formula	space group	method	remark	highest phonon wavenumber at q = 0 (without LO–TO splitting) [cm^-1]
stannic selenide	I4/mcm	optB88-vdW	without LO-TO splitting	241
CuSrPS$_{4}$	I$\bar{4}$	r²SCAN+rVV10	without LO-TO splitting	525